With DFT-PBEsol, we obtain for BaIr [No. 62] a calculated band-gap energy of 0.00 eV.
Calculations on Co4Pd [No. 15] (double counting: fixed, bands: pbesol, kelvin: 600) with PBEsol+DMFT at 600 K with a fixed double counting yield a magnetic-ion contribution to the states at the poorer edge of the DMFT gap (0 if there is no gap or a wide band sets it) of 0.00 %.
Calculations on V2Ru3Pd3 [No. 47] with DFT-r2SCAN yield an imaginary part of the dielectric constant due to interband transitions at 3 eV of 22 and an imaginary part of the dielectric constant due to interband transitions at 5 eV of 6.4.
Calculations on Hf5Zn2Al [No. 139] with PET-MAD-S 1.6 (machine-learned potential) yield a lowest ω_opt(Γ) (< 0 if imaginary) of 88.84 cm^-1.
Calculations on Y4TiIr5 [P4/mmm] with DFT-r2SCAN yield a C11 of 223 GPa, a C12 of 101 GPa, a C13 of 118 GPa, a C33 of 267 GPa, a C44 of 58.4 GPa and a C66 of 52.5 GPa.
Calculations on CuAl2Se4 [I-4] with r2SCAN+rVV10 yield a density of 4.44 g/cm3, a formation energy with respect to competing phases of 55 meV/atom, an energy of cohesion of 3.93 eV atom⁻¹ and a D(EF) of 0.64 per eV per atom.
Calculations on TiFe3Si2 [P-3m1] with r2SCAN shifted to the HSE06 gap yield a calculated onset energy in excess of the band gap Eg of 0.05 eV, a direct absorption onset at α = 10 μm⁻¹ of 1.55 eV, an optical absorption coefficient for vertical transitions at a wavelength of 589 nm of 31 per μm and an ideal PCE at 0.5 μm absorber thickness (direct transitions only) of 31.2 %.
With DFT-r2SCAN, we obtain for Li3Pm2TmSe6 [No. 12] a ΔHf of -1.94 eV atom⁻¹.
Calculations on Mn2Zn3Ga [No. 12] with DFT-r2SCAN yield a ΔHf of -0.11 eV atom⁻¹.
Calculations on FePd3 [No. 139] with DFT-PBEsol yield a net magnetic moment μ of 1.00 Bohr magnetons per atom. As measured, FePd3 (Cu3Au type, Pm-3m) has a saturation moment per atom of 1 μB (approximate value).
With DFT-r2SCAN, we obtain for Fe4Al3Si [No. 123] a ρλ figure of merit along the worst transport axis of 68.4 ×10⁻¹⁶ Ω m².
With r2SCAN+rVV10, we obtain for PbBrCl [Pnma] a per-atom electron population of the occupied Pb(6s) states of 2.0, a DOS-weighted average of E − E_VBM over occupied Pb 6s states of -5.95 eV, a per-atom electron population of the occupied Pb(6p) states of 1.3, a per-atom electron population of the occupied Br(4p) states of 5.4, a DOS-weighted average of E − E_VBM over occupied Br 4p states of -1.06 eV and a per-atom electron population of the occupied Cl(3p) states of 5.5.
Calculations on NiTi3S6 [No. 163] with DFT-r2SCAN yield a μ_Ni of 0.94 Bohr magnetons and a μ_S of 0.05 Bohr magnetons.
With DFT-r2SCAN, we obtain for LuAlB4 [No. 65] a CIE 1976 lightness of 74, an a* (CIELAB colour) of 3, a CIELAB yellow-blue coordinate b* of 2 and a chroma C* of 4.
With r2SCAN+rVV10, we obtain for K2SnSe3 [P-1] a calculated band-gap energy of 2.09 eV.
With DFT-PBEsol, we obtain for NbVRu4Zn2 [No. 123] (-1% uniaxial strain along [110]) a volume per atom of 13.7 Å3/atom.